First-principles data

crystal, space group, method, remark, total spin moment [μB per formula unit]
La3YSe6, #148, r²SCAN+rVV10, -, 0.00
FeIr2, #164, PBEsol, other calculations of this phase find no net moment, 2.35
Sr2RuTcO6, #63, r2SCAN, -, 0.00
La2Yb2Sb3, #199, r2SCAN, the magnetic order is undecided, 0.78